Simulation summary

Formula  Space group  Case  Theory  Remark  Result
ClH4K5  R-3m  -  r2SCAN  -  hull distance 10 meV atom⁻¹; cohesive energy of the solid 2.16 eV per atom; mass density 1.59 g/cm3
a-Ge10As13Te77 (at.%)  -  -  r²SCAN+rVV10  a learned potential made the glass; this method failed its lab check; its conductivities tend to be low  AF thermal conductivity at 600 K 0.127 W/(m·K)
NiO10P2V2  P21/c  -  r²SCAN+U  -  hull distance 0.0 meV atom⁻¹; mass density 3.75 g/cm3
TlCo(SO4)2  C2/m  -  r²SCAN+U shifted to the HSE06 gap  -  refractive index at 46° from [001] at a wavelength of 589 nm 2.07; 589 nm refractive index along an indicatrix axis inclined at 50° to b 2.18; 589 nm refractive index along an indicatrix axis inclined at 41° to b 2.21
Ni83B17 metallic glass (at.%)  -  -  r2SCAN  a learned potential made the glass  vibrational specific heat (harmonic, T = 100 K) 0.228 J/(g K); vibrational specific heat (harmonic, T = 150 K) 0.320 J/(g K); vibrational specific heat (harmonic, T = 200 K) 0.375 J/(g K); vibrational specific heat (harmonic, T = 250 K) 0.409 J/(g K); vibrational specific heat (harmonic, T = 300 K) 0.431 J/(g K); vibrational specific heat (harmonic, T = 400 K) 0.456 J/(g K)
NiRe7Si8  R3  -  r2SCAN  -  formation energy per atom -0.30 eV per atom
AgCr2Se4  Fd-3m  at 300 K  r2SCAN  metallic, and in good metals electrons carry most of the heat; the lattice part leaves out scattering by electrons, so may be too high  lattice component of thermal conductivity (κl) 5.0 W/(m·K); phonon thermal conductivity of the isotopically pure crystal 5.0 W/(m·K); lattice thermal conductivity at a grain size of 100 nm 2.8 W/(m·K); lattice component of thermal diffusivity 2.7 mm²/s; ρc_v 1.81 MJ/(m³ K); mode-heat-capacity-weighted average anharmonic linewidth as a percentage of frequency 1.2
orthorhombic NiSi(001) deposited on orthorhombic Ca3VN3(100)  -  -  r²SCAN+rVV10  this method failed a lab check: work of separation  work of separation per unit area 1.55 J/m2
BNa2O3Rb  Pmmn  missing O atom, site 4f at 0.54 0.25 0.66  DD-RSH-CAM  further charges may be stable  charge-state transition level (2+/+) referenced to the VBM 3.83 eV; charge-state transition level (2+/+) under the CBM 3.78 eV; charge-state transition level (+/0) referenced to the VBM 4.73 eV; donor ionization energy (+/0) 2.88 eV
Pd(111) on top of Pd-terminated PdCoO2(0001) (delafossite type)  -  -  r²SCAN+rVV10  -  interface separation energy 4.08 J/m2; work of adhesion (capped at twice the metal surface energy) 3.78 J/m2; Young–Dupré contact angle 0 deg; interlayer distance at the interface 2.29 Å
Al2Ba2Sn2Sr  Immm  119Sn Mössbauer parameters  r2SCAN  -  isomer shift (IS) at the Sn site relative to CaSnO3 or SnO2 1.86 mm/s; quadrupole splitting (QS) at the Sn site 0.48 mm/s; main component Vzz of the EFG tensor at Sn -5.58 ×10²¹ V/m²; asymmetry parameter η of the Sn EFG tensor 0.53
RbSi3BO8  C2  -  HSE06  -  computed lowest direct bandgap 7.17 eV; computed band-gap energy (incl. SOC) 7.04 eV
IrSeF  P3m1  on the lattice of IrSF  r²SCAN+D3(BJ)  -  bulk modulus 101 GPa
As7Pd12Y2  P-3  -  r2SCAN  -  As 4p electron count per atom (filled states) 3.6; occupied As 4p band centre relative to EF -4.54 eV
AuBiCl6Na2  P1  -  r²SCAN+rVV10  -  V/N 26.5 Å³ per atom
Ga2In5  P-1  -  r2SCAN  -  lightness (L*) 94; redness (a*) 0.00; b* value 1; C*ab 1
Nb6NiV5  Immm  -  SevenNet-0 (machine-learned potential)  without LO-TO splitting  top zone-centre optical mode 211 cm⁻¹
Al2HfZr  P4/mmm  -  r2SCAN  -  DOS(EF) 0.66 per eV per atom
F6KRb2V  C2/m  -  r²SCAN+U  -  mean atoms-in-molecules (AIM) charge on Rb 0.91 e; mean atoms-in-molecules (AIM) charge on K 0.89 e; mean atoms-in-molecules (AIM) charge on V 2.11 e; mean atoms-in-molecules (AIM) charge on F -0.80 e
Al2Se2Te  I41md  missing Al atom  r²SCAN+rVV10 with HSE06 band edges  -  number of unpaired electrons in the +1 charge state 0.00; number of unpaired electrons in the 0 charge state 1; number of unpaired electrons in the -1 charge state 0.00; number of unpaired electrons in the -3 charge state 0.00
Ba3CaGe2O8  P-3m1  -  r2SCAN  -  hull distance 0.0 meV atom⁻¹; cohesive energy of the solid 5.51 eV per atom; mass density 5.34 g/cm3
GaNbO4  P2/c  at 600 K  r2SCAN  -  lattice contribution to the thermal conductivity parallel to a 4.3 W/(m·K); b-axis lattice thermal conductivity 2.9 W/(m·K); lattice thermal conductivity along the c axis 4.9 W/(m·K)
MoTi8V  P4/n  2 + 2 superlattice  PET-MAD-S 1.6 (machine-learned potential)  -  V/N 16.8 Å³ per atom
AsPTa2  R3m  -  PBEsol  -  average DOS within approximately ±0.2 eV of the Fermi level 0.585 states/eV per atom; ⟨vF⟩ 4.323 10⁵ m/s; VRH shear modulus G 73.45 GPa; Young's modulus E in the Hill approximation 195.2 GPa; C11 260.0 GPa; C12 113.8 GPa